First-principles data

Compound & Symmetry & Functional & Result \\
\hline
K3FeTe2O9 & P-1 & DFT (r2SCAN) & conventional cell volume (Z = 4) 873.6 Å³ \\
TiMoSnS6 & R3 & r2SCAN+rVV10 & volume of the unit cell (hexagonal axes, 27 atoms) 559.8 Å³ \\
Sn3TlSrRb3 & Cmc2_1 & DFT (r2SCAN) & unit cell volume 1397 Å³; number of atoms in the cell 32 \\
Ti3NbSi3Ge & Pm & DFT (PBEsol) & unit cell volume (Z = 1) 118.8 Å³; volume per atom 14.85 Å³ \\
wurtzite cadmium telluride & - & Stillinger-Weber (force field) & unit-cell volume 137.7 Å³; number of formula units Z 2; volume per atom 34.43 Å³ \\
OsCs3O4 & I4/mmm & DFT (PBEsol) & unit-cell volume 358.0 Å³; number of atoms in the cell 16; volume per atom 22.38 Å³ \\
Cd2CaP2 & C2/m & PET-OMAD-S (machine-learned potential) & conventional cell volume (Z = 2) 216.5 Å³ \\
Y2CF2 & P-3m1 & PET-MAD-S 1.6 (machine-learned potential) & unit cell volume 74.10 Å³; number of atoms in the cell 5 \\
Al3Cu2Nb & P4/mmm & DFT (r2SCAN) & unit-cell volume (6 atoms) 84.73 Å³ \\
SnHfS2Se2 & Pm & DFT (LDA) & unit cell volume 138.8 Å³; number of atoms in the cell 6 \\
As4OSe4Te & Cm & PBE+D3(BJ) & unit cell volume (Z = 2) 455.2 Å³; volume per atom 22.76 Å³ \\
VTaSe5 & I4mm & DFT (PBE) & cell volume V (14 atoms) 529.6 Å³ \\